First-principles data

HSE06 run on W [Im-3m] finished: unit cell volume (2 atoms) = 31.64 Å³, volume per atom = 15.82 Å³
r2SCAN+rVV10 run on Rb2AgSe2 [I4/mmm] finished: volume of the conventional unit cell (20 atoms) = 624.2 Å³